Simulation summary

compound	symmetry	case	method	remark	result
Zr7VNi8As8	Pm	-	r2SCAN	-	energy of formation -0.89 eV per atom
intermetallic Pr2Zn17	P63/mmc	-	r2SCAN	-	nearest neighbours (Zn–Zn) 2.55 Å; nearest neighbours (Pr–Zn) 3.09 Å
intermetallic SrPtSn	C2/m	-	r2SCAN	-	states at Fermi level with spin-orbit coupling 0.43 per eV per atom
C8H6N2O2S4	P-1	-	HSE06+D3(BJ)	-	mean electron mass 0.99 electron masses
In2B2Al3As7	R3m	-3% (0001) biaxial strain	r2SCAN	-	strain normal to the (0001) plane 1.440 %
a-Si0.64Sr0.36O1.64	-	-	r2SCAN with HSE06's shift	a learned potential made the glass	computed Tauc gap 6.217 eV; refractive index at 633 nm 1.602
Cs2NaMnF6 (cesium sodium manganese fluoride)	C2/m	-	r2SCAN+U shifted to the HSE06 gap	-	refractive index at long wavelengths 1.51; electronic permittivity 2.29; refractive index at 589 nm 1.52; birefringence at long wavelengths 0.032; birefringence at 589 nm 0.035; Abbe number 69
Nb3Al2C (niobium aluminum carbide)	P4132	(111) facet, 3 Nb termination above 3 Al	r2SCAN	-	work function 3.87 eV